Computed values

* Ba4In2Te2Se5 in P4/mbm, at 300 kelvin: r²SCAN+rVV10 lattice thermal conductivity 1.0 W/(m K), isotopically pure lattice thermal conductivity 1.0 W/(m K), lattice thermal conductivity in 100 nm grains 0.79 W/(m K), lattice thermal diffusivity 0.81 mm²/s, isochoric heat capacity 1.25 MJ/(m³ K), heat capacity weighted anharmonic linewidth percent of frequency 1.8
* Pr2Co5B2 in Cmcm: r²SCAN mean Bader basin volume (Pr) 17.9 Å³, mean Bader basin volume (Co) 13.0 Å³, mean Bader basin volume (B) 8.6 Å³
* V2(BF4)F6 in P1: r²SCAN+U+rVV10 barrier to sliding 1.36 meV/Å², barrier to sliding, at the harder gap if there are two 1.36 meV/Å²
* Pb2SnSTe2 in P3m1, at 3 GPa: CHGNet 0.3.0 (machine-learned potential) lowest optical phonon at the zone centre (negative if imaginary) 27.50 cm⁻¹
* Tl3Bi3US8 in R-3m: r²SCAN+rVV10 field gradient Vzz (Tl) -7.46 ×10²¹ V/m², field gradient's asymmetry (Tl) 0.30, field gradient Vzz (Bi) 6.57 ×10²¹ V/m², field gradient's asymmetry (Bi) 0.73, quadrupole coupling size (Bi) 67.0 MHz, highest NQR line (Bi) 10.7 MHz
* AlV2F9 in P-3m1: r²SCAN+U bulk over shear modulus 2.07, longitudinal sound speed 8.03 km/s, transverse sound speed 4.35 km/s, mean sound speed 4.86 km/s, Debye temperature 607 K, minimum lattice thermal conductivity 1.6 W/(m K)
* MgLaNi2P2 in P-3m1: MACE-MPA-0 (machine-learned potential) lowest optical phonon at the zone centre (negative if imaginary) 95.50 cm⁻¹
* ScCoCuAl in F-43m: r²SCAN wavelength (dip in reflectance) 710 nm, reflectance (dip in reflectance) 51 %